Computed values

According to r2SCAN, Ba5Y (P4/mmm) has a crystal density of 3.60 g/cm3.

At the r2SCAN level, a random solid solution of V$_{1.5}$Cr$_{1.5}$S$_{4}$ (C2/m) shows a mean abs. μ$_{spin}$ in Cr spheres of 2.62 μB and a mean abs. μ$_{spin}$ in V spheres of 1.89 μB.